Computed values

Crystal	Space group	System	Functional	Remark	Conduction-band effective mass [m_e]
PbSb2O6	C2/m	-	LDA+U	-	0.48
In3Y4BN8	P3m1	at 2.5 GPa	GGA-PBEsol	doubtful: the gap is so narrow that the bands may be inverted	0.12
B7NP6	I-4m2	-	DFT-LDA	-	0.33
SrLaAuSTe2	Cmcm, No. 63	-	PBEsol+D3	-	0.20
NaCrGe2O6	C2/c, No. 15	-	r2SCAN+U	-	2.20
ordered PbS0.25Se0.5Te0.25	C2/m, No. 12	-	r²SCAN	doubtful	0.16
Al2AsSb	P-4m2	-	HSE	-	0.18
TlPrP2Se6	P21/c, No. 14	-	r2SCAN+rVV10	-	1.40